Calculated properties

HSE06 predicts that a Ge_Ta center in glassy Ta28.57O71.43 (mean over sites) (remark: this method failed its lab check; a learned potential made the glass) has an acceptor ionization energy (0/−) of 1.16 eV, a (0/−) defect level below the bottom of the conduction band of 3.72 eV, a (−/2−) defect level above the top of the valence band of 4.69 eV, a (−/2−) defect level below the bottom of the conduction band of 0.19 eV, a (2−/3−) defect level above the top of the valence band of 3.29 eV and a (2−/3−) defect level below the bottom of the conduction band of 1.59 eV.
r²SCAN+rVV10 with HSE06 band edges predicts that O on Te's site in BaTe2 [I4/mcm] has a (0/2−) defect level above the top of the valence band of 0.81 eV and a (0/2−) defect level below the bottom of the conduction band of 0.31 eV.
HSE06 predicts that an O_N center in orthorhombic Ga1 N1 O1 Zn1 [Pca21] has a (+/0) defect level above the top of the valence band of 2.65 eV and a donor ionization energy (+/0) of 0.03 eV.
HSE06 gives a Cu_i center in glassy Sn33.33O66.67 (mean over sites) (remark: this method failed its lab check; a learned potential made the glass; often metastable) a (2+/+) defect level above the top of the valence band of 2.65 eV and a (2+/+) defect level below the bottom of the conduction band of -0.34 eV.
HSE06 predicts that an Al_B center in rhombohedral B1 Co1 O3 [R-3c] has a (+/0) defect level above the top of the valence band of 0.40 eV, a donor ionization energy (+/0) of 2.87 eV, an acceptor ionization energy (0/−) of 1.43 eV and a (0/−) defect level below the bottom of the conduction band of 1.83 eV.
HSE06 predicts that a Sc_i center in orthorhombic O6 Sc1 Y3 [Cmc21] (remark: further charges may be stable) has a (3+/2+) defect level above the top of the valence band of 3.72 eV, a (3+/2+) defect level below the bottom of the conduction band of 1.67 eV, a (2+/+) defect level above the top of the valence band of 4.69 eV, a (2+/+) defect level below the bottom of the conduction band of 0.71 eV, a (+/0) defect level above the top of the valence band of 4.81 eV and a donor ionization energy (+/0) of 0.58 eV.
HSE06 predicts that P on Al's site in amorphous AlN (mean over sites) (remark: this method failed its lab check in oxides; a learned potential made the glass; the carrier often lies away from the defect) has an acceptor ionization energy (0/−) of 3.04 eV and a (0/−) defect level below the bottom of the conduction band of 0.48 eV.
HSE06 gives Tb at the Pb position in tetragonal PTO (remark: further charges may be stable; 4f levels left out) a (+/0) defect level above the top of the valence band of 2.86 eV and a donor ionization energy (+/0) of 0.26 eV.
HSE06 predicts that a V_O center in orthorhombic Sr2ScGaO5 (site 8c at 0.01 0.75 0.25) (remark: further charges may be stable) has a (2+/+) defect level above the top of the valence band of 3.00 eV, a (2+/+) defect level below the bottom of the conduction band of 1.51 eV, a (+/0) defect level above the top of the valence band of 4.04 eV and a donor ionization energy (+/0) of 0.46 eV.
r²SCAN+rVV10 with HSE06 band edges predicts that a Sr_Au center in orthorhombic Au1 Ba1 La1 Se2 Te1 [Cmcm] has a (+/0) defect level above the top of the valence band of 1.73 eV and a donor ionization energy (+/0) of 0.04 eV.
r²SCAN+rVV10 with HSE06 band edges predicts that a H_i center in monoclinic Cs3 Pm1 Pr2 S6 [C2/m] (remark: 4f levels left out) has a (+/−) defect level above the top of the valence band of 2.07 eV and a (+/−) defect level below the bottom of the conduction band of 0.93 eV.
r²SCAN with HSE06 band edges gives a Li_Zn center in tetragonal ordered ZnSe0.5S0.5 [P-4m2] (remark: further charges may be stable) an acceptor ionization energy (0/−) of 0.40 eV and a (0/−) defect level below the bottom of the conduction band of 2.36 eV.
HSE06 gives a Nb_Zr center in tetragonal ordered Hf0.25Zr0.75O2 [I-42m] (site 4d at 0 0.5 0.25) a (+/0) defect level above the top of the valence band of 3.91 eV, a donor ionization energy (+/0) of 1.93 eV, an acceptor ionization energy (0/−) of 4.44 eV and a (0/−) defect level below the bottom of the conduction band of 1.39 eV.
DD-RSH-CAM predicts that F on O's site in beta-TaON [P21/c] has a (+/0) defect level above the top of the valence band of 3.37 eV and a donor ionization energy (+/0) of 0.02 eV.
HSE06 predicts that interstitial F in amorphous Si3N4 (mean over sites) (remark: this method failed its lab check in oxides; a learned potential made the glass; the carrier often lies away from the defect) has an acceptor ionization energy (0/−) of 0.60 eV and a (0/−) defect level below the bottom of the conduction band of 3.61 eV.
HSE06 predicts that a V_Ti center in pyrochlore Tm2Ti2O7 (remark: 4f levels left out) has a (4+/3+) defect level above the top of the valence band of 0.64 eV, a (4+/3+) defect level below the bottom of the conduction band of 3.77 eV, a (+/0) defect level above the top of the valence band of 1.59 eV, a donor ionization energy (+/0) of 2.82 eV, a (0/4−) defect level above the top of the valence band of 1.88 eV and a (0/4−) defect level below the bottom of the conduction band of 2.53 eV.
r²SCAN+rVV10 with HSE06 band edges gives a Te_Sb center in monoclinic Bi1 Sb7 Te12 [C2/m] (site 4i at 0.39 0 0.19) (remark: further charges may be stable) a (+/−) defect level above the top of the valence band of 0.28 eV and a (+/−) defect level below the bottom of the conduction band of 0.20 eV.
r²SCAN+rVV10 with HSE06 band edges predicts that Gd at the Ge position in alpha-germanium monotelluride (remark: 4f levels left out) has a (+/0) defect level above the top of the valence band of 0.72 eV and a donor ionization energy (+/0) of 0.00 eV.
HSE06 gives a H_i center in monoclinic Ag2 Cd1 S1 Se3 Sn1 [Cm] a (+/0) defect level above the top of the valence band of 0.81 eV and a donor ionization energy (+/0) of 0.01 eV.
r²SCAN with HSE06 band edges predicts that a V_Ca center in orthorhombic Ca1 O4 Sc2 [Cmcm] has a (+/0) defect level above the top of the valence band of 0.87 eV, a donor ionization energy (+/0) of 3.62 eV, a (−/2−) defect level above the top of the valence band of 1.38 eV and a (−/2−) defect level below the bottom of the conduction band of 3.11 eV.
HSE06 predicts that a Mg_Al center in monoclinic Al1 Ga1 Te3 [Cc] has an acceptor ionization energy (0/−) of 0.04 eV and a (0/−) defect level below the bottom of the conduction band of 1.36 eV.
r²SCAN with HSE06 band edges predicts that Ba vacancy in BaSr2MgSi2O8 [P-3m1] (remark: further charges may be stable) has a (−/2−) defect level above the top of the valence band of 1.71 eV and a (−/2−) defect level below the bottom of the conduction band of 4.95 eV.
r²SCAN with HSE06 band edges gives a Li_Mg center in trigonal Mg4 Nb2 O9 [P-3c1] (site 4d at 1/3 2/3 0.02) (remark: further charges may be stable) an acceptor ionization energy (0/−) of 1.15 eV and a (0/−) defect level below the bottom of the conduction band of 4.12 eV.
DD-RSH-CAM gives an In_Cd center in monoclinic Ag2 Cd1 Se2 Si1 Te2 [C2] (remark: further charges may be stable) a (+/−) defect level above the top of the valence band of 1.38 eV and a (+/−) defect level below the bottom of the conduction band of 0.21 eV.
HSE06 predicts that a V_Ga center in CuPt-type In0.5Ga0.5P has a (+/0) defect level above the top of the valence band of 0.89 eV and a donor ionization energy (+/0) of 0.60 eV.
r²SCAN+rVV10 with HSE06 band edges predicts that a F_S center in tetragonal Ge1 S2 [P42/nmc] has a (+/0) defect level above the top of the valence band of 0.91 eV, a donor ionization energy (+/0) of 1.35 eV, an acceptor ionization energy (0/−) of 1.35 eV and a (0/−) defect level below the bottom of the conduction band of 0.91 eV.
r²SCAN+rVV10 with HSE06 band edges predicts that a Br_Se center in triclinic P1 S1 Se3 Y1 [P-1] (site 2i at 0.43 0.26 0.38) has a (+/0) defect level above the top of the valence band of 1.18 eV, a donor ionization energy (+/0) of 0.97 eV, an acceptor ionization energy (0/−) of 1.37 eV and a (0/−) defect level below the bottom of the conduction band of 0.78 eV.
r²SCAN with HSE06 band edges gives interstitial O in Fr2ZrW3O12 [C2] a (0/2−) defect level above the top of the valence band of 2.52 eV and a (0/2−) defect level below the bottom of the conduction band of 1.86 eV.
HSE06 gives an Al_Si center in monoclinic In2 Li2 Se6 Si1 [Cc] a (+/−) defect level above the top of the valence band of 0.68 eV and a (+/−) defect level below the bottom of the conduction band of 1.77 eV.
r2SCAN predicts that V_Ga–Li_Zn in monoclinic Ga1 In1 O4 Zn1 [P2/m] (an ordered alloy) (remark: the host may rearrange around Li_Zn–v_Ga(+1); Li_Zn–v_Ga(0) can rearrange into a lower defect; Li_Zn–v_Ga can rearrange into a lower defect) has a (+/0) defect level above the top of the valence band of 0.27 eV.
HSE06 predicts that a V_Se center in tetragonal ordered Cd0.25Zn0.75Se [P-4m2] (site 2g at 0 0.5 0.14) (remark: further charges may be stable) has a (2+/0) defect level above the top of the valence band of 0.86 eV and a (2+/0) defect level below the bottom of the conduction band of 1.25 eV.
r²SCAN with HSE06 band edges gives a Zr_Ba center in tetragonal Ba1 N2 Zr1 [P4/nmm] (remark: further charges may be stable) a (2+/+) defect level above the top of the valence band of 2.05 eV, a (2+/+) defect level below the bottom of the conduction band of 0.02 eV and a donor ionization energy (+/0) of 0.00 eV.